Calculated properties

Calculations on monoclinic HfCl4 in P2/c with PET-OMAD-S+D3(BJ) (machine-learned potential) yield a conventional cell volume of 253.9 Å³ and a number of formula units Z of 2.
With r²SCAN, we obtain for rhombohedral Mg2BaP2O8 in R-3 a conventional cell volume (hexagonal axes, Z = 3) of 471.2 Å³ and a volume per atom of 12.08 Å³.
With r²SCAN, we obtain for tetragonal Pt2Pd2SeS3 in P-4m2 a conventional cell volume of 155.5 Å³, a number of formula units Z of 1 and a volume per atom of 19.44 Å³.
Calculations on tetragonal ordered GdMg0.4Cd0.6Ag2 in I4/mmm with r²SCAN yield a conventional cell volume (40 atoms) of 857.6 Å³.
With AM05, we obtain for triclinic MoNbGe2Si2 in P1 a conventional cell volume (6 atoms) of 87.55 Å³.
With GGA-PBEsol, we obtain for rhombohedral Nb3Hf3Si2 in R32 a conventional cell volume (hexagonal axes, 24 atoms) of 420.7 Å³ and a volume per atom of 17.53 Å³.
With r2SCAN+rVV10, we obtain for Ba4P2S in I-42d a conventional cell volume (Z = 4) of 906.6 Å³.
Calculations on NaSbS2 in C2/m with HSE yield a conventional cell volume (Z = 2) of 181.4 Å³.
With r²SCAN, we obtain for rhombohedral Ir2NbB2 in R3m a conventional cell volume (hexagonal axes) of 187.2 Å³ and a number of atoms in the cell of 15.
Calculations on monoclinic ordered Ta0.25Nb0.75As0.5Sb0.5 in Cm with GGA-PBE yield a conventional cell volume of 314.4 Å³ and a number of atoms in the cell of 16.
Calculations on rhombohedral ScAgSe2 in R-3m with rMS-RPBEl yield a conventional cell volume (hexagonal axes, 12 atoms) of 269.1 Å³ and a volume per atom of 22.42 Å³.
Calculations on monoclinic Ga5InTe6 in Cm with r2SCAN+D3(BJ) yield a conventional cell volume (Z = 2) of 750.8 Å³ and a volume per atom of 31.29 Å³.
With r²SCAN, we obtain for Gd4BiSbC4 in P4/mmm a conventional cell volume (10 atoms) of 207.7 Å³.
With r²SCAN, we obtain for tetragonal Fe in I4/mmm a conventional cell volume (2 atoms) of 22.74 Å³.
Calculations on cubic AlMoTaTi in F-43m with PET-OMAD-S (machine-learned potential) yield a conventional cell volume (16 atoms) of 254.7 Å³.
Calculations on monoclinic VWCN in P2/m with PET-OMat-S (machine-learned potential) yield a conventional cell volume (Z = 2) of 76.78 Å³.